When rhombohedral perovskite CsGeI$_3$ is calculated with r²SCAN, the unit cell volume (hexagonal axes) is 668.4 Å³ and the number of formula units Z is 3.

When La$_2$Ti$_3$O$_9$ in C2/m, #12 is calculated with r²SCAN, the volume of the unit cell is 699.4 Å³, the number of formula units Z is 4 and the volume per atom is 12.49 Å³.

We ran PBEsol on InAl$_5$P$_3$Sb$_3$ in P3m1, #156 and found that its volume of the unit cell is 303.8 Å³ and its number of formula units Z is 1.

We ran PET-OMAD-S (machine-learned potential) on SrCaS$_6$ in P-4, #81 and found that its volume of the unit cell (8 atoms) is 162.4 Å³ and its volume per atom is 20.30 Å³.

When D022 NbAl$_3$ is calculated with BEEF-vdW, the conventional cell volume (8 atoms) is 127.8 Å³.

When olivine NaMnPO$_4$ in Pnma, #62 is calculated with PBE+U, the unit cell volume (Z = 4) is 345.8 Å³.

We ran r²SCAN on Li$_4$Si$_2$Se$_3$S$_3$ in P1, #1 and found that its unit cell volume is 256.1 Å³ and its number of formula units Z is 1.

We ran r2SCAN+U on Ba$_2$CuF$_6$ in Cmce, #64 and found that its unit cell volume is 544.7 Å³ and its number of atoms in the cell is 36.

When NiSi in Pmmn, #59 is calculated with r²SCAN, the unit-cell volume (Z = 2) is 45.26 Å³ and the volume per atom is 11.31 Å³.

We ran PBE on Ge$_2$Si$_3$C$_3$Sn$_2$ in P3m1, #156 and found that its cell volume is 171.6 Å³ and its number of atoms in the cell is 10.

We ran PBE+D3(BJ) on CdBrI in P3m1 and found that its unit cell volume is 96.46 Å³ and its number of formula units Z is 1.

We ran r2SCAN+U on MnIn$_2$F$_6$ in Imma, #74 and found that its conventional cell volume (Z = 4) is 673.2 Å³.

When rock-salt HgS in Fm-3m is calculated with PBEsol, the unit cell volume is 163.2 Å³, the number of formula units Z is 4 and the volume per atom is 20.40 Å³.

When double perovskite Sr$_2$AlNbO$_6$ is calculated with B1WC, the cell volume (40 atoms) is 462.0 Å³ and the volume per atom is 11.55 Å³.

We ran r²SCAN on Pb$_3$HfNb$_2$O$_9$ in Cmmm, #65 and found that its cell volume (Z = 2) is 407.2 Å³.

When Fe$_3$Ir$_8$Ge in P-62m, #189 is calculated with r²SCAN, the cell volume V is 165.7 Å³ and the number of atoms in the cell is 12.

When La2 Ni1 O6 Ru1 in R$\bar{3}$ is calculated with r2SCAN+U, the volume of the unit cell (hexagonal axes, 30 atoms) is 366.6 Å³.

We ran PBEsol on LaYCo$_2$CSi$_2$ in Cm, #8 and found that its unit cell volume (Z = 2) is 221.4 Å³ and its volume per atom is 15.81 Å³.

We ran r²SCAN on SrScGe in P4/nmm, #129 and found that its volume of the unit cell is 165.0 Å³, its number of atoms in the cell is 6 and its volume per atom is 27.50 Å³.

We ran SevenNet-0 (machine-learned potential) on B19 VPt in Pmma, #51 and found that its cell volume V is 57.10 Å³, its number of formula units Z is 2 and its volume per atom is 14.28 Å³.

When Ta$_4$Ni$_3$PtSi$_4$ in P-43m, #215 is calculated with PBEsol, the unit-cell volume (Z = 1) is 185.0 Å³.

We ran r2SCAN+rVV10 on C$_{12}$H$_8$CuIN$_4$ in P-1, #2 and found that its cell volume V (Z = 2) is 615.2 Å³ and its volume per atom is 11.83 Å³.

When BaRhCuSn$_2$ in F222, #22 is calculated with r²SCAN, the cell volume is 489.0 Å³ and the number of atoms in the cell is 20.

We ran r²SCAN on Hf$_5$TiTe$_6$ in P-62m, #189 and found that its cell volume (Z = 1) is 277.7 Å³.